Compound, Space group, Functional, Result
rhombohedral CaO4Pu, "R-3m, No. 166", DFT (r2SCAN), total magnetic moment 2.00 μB per formula unit
trigonal Bi3C2Sc9, "P-3m1, No. 164", DFT (r2SCAN), net magnetic moment 0.00 μB/formula unit